Calculations on CaCd2Cl6 [#162] with AFQMC on cohesion (with the RPA's size correction) yield a cohesive energy from auxiliary-field quantum Monte Carlo of 3.18 eV per atom and a relative correlation contribution to the cohesive energy of 26 %.